AgHf3Rh4 (R-3m, #166) | r²SCAN | interband ε_2 at 3 eV 16 | interband ε_2 at 5 eV 15
Au6Ba2BiCu (C2/m, #12) | r²SCAN | interband ε_2 at 0.5 eV 45 | interband ε_2 at 0.75 eV 29 | interband ε_2 at 1 eV 29 | interband ε_2 at 1.25 eV 31 | interband ε_2 at 1.5 eV 30 | interband ε_2 at 2 eV 16
Au5Cu2Zn5 (C2/m, #12) | r²SCAN | interband ε_2 at 3 eV 8.8 | interband ε_2 at 5 eV 4.9
NbCoRuIn (F-43m) | r²SCAN | interband ε_2 at 3 eV 33 | interband ε_2 at 5 eV 9.7
La2RhAs2 (P63/mmc) | r2SCAN+rVV10 | interband ε_2 at 0.5 eV 10 | interband ε_2 at 0.75 eV 21 | interband ε_2 at 1 eV 21 | interband ε_2 at 1.25 eV 15 | interband ε_2 at 1.5 eV 16 | interband ε_2 at 2 eV 10
TiTa2B2 (P4/mbm) | r²SCAN | interband ε_2 at 3 eV 15 | interband ε_2 at 5 eV 11
BaInPdSi2 (I4mm, #107) | r²SCAN | interband ε_2 at 0.5 eV 131 | interband ε_2 at 0.75 eV 80 | interband ε_2 at 1 eV 42 | interband ε_2 at 1.25 eV 23 | interband ε_2 at 1.5 eV 13 | interband ε_2 at 2 eV 9.1
FeRh2Zr3 (P4/mmm, #123) | r²SCAN | interband ε_2 at 0.5 eV 58 | interband ε_2 at 0.75 eV 43 | interband ε_2 at 1 eV 30 | interband ε_2 at 1.25 eV 25 | interband ε_2 at 1.5 eV 21 | interband ε_2 at 2 eV 17
B2BeCr2 (P4/mbm, #127) | r²SCAN | interband ε_2 at 3 eV 15 | interband ε_2 at 5 eV 13
B16Ni5 (Pmma, #51) | r²SCAN | interband ε_2 at 0.5 eV 49 | interband ε_2 at 0.75 eV 32 | interband ε_2 at 1 eV 30 | interband ε_2 at 1.25 eV 31 | interband ε_2 at 1.5 eV 23 | interband ε_2 at 2 eV 15
Ta3W2Pd (P4/mmm) | r²SCAN | interband ε_2 at 0.5 eV 68 | interband ε_2 at 0.75 eV 43 | interband ε_2 at 1 eV 40 | interband ε_2 at 1.25 eV 37 | interband ε_2 at 1.5 eV 36 | interband ε_2 at 2 eV 32
Sc2RuGe2 (C2/m) | r²SCAN | interband ε_2 at 0.5 eV 30 | interband ε_2 at 0.75 eV 35 | interband ε_2 at 1 eV 30 | interband ε_2 at 1.25 eV 25 | interband ε_2 at 1.5 eV 21 | interband ε_2 at 2 eV 16